## Sr<sub>3</sub>Si<sub>4</sub> (space group No. 71)
DFT-r2SCAN results
Si–Si nearest-neighbor distance: 2.41 angstrom
shortest Sr–Si bond length: 3.24 angstrom

## SrCdTaN3 (space group Cc)
DFT-HSE06 results
electronic dielectric constant: 5.23
frequency of the lowest Γ-point optical mode: 85 cm⁻¹
wavenumber of the highest vibrational mode at the Brillouin zone center with TO–LO splitting: 897 cm⁻¹